First-principles data

crystal, space group, system, theory, remark, average electron velocity over the first 50 nm at 300 kV/cm [10⁷ cm/s], electron drift mobility in the field direction from Monte Carlo simulation [cm² V⁻¹ s⁻¹]
Ca4Bi2O, I4/mmm, "bands: hse06, direction: fastest, kelvin: 300, field: 300, length: 50, screening: 0.145", "ensemble Monte Carlo (on r2SCAN's valleys corrected by HSE06, with an input set by hand)", "with an input chosen by hand, with imaginary phonons left out", 1.39, 130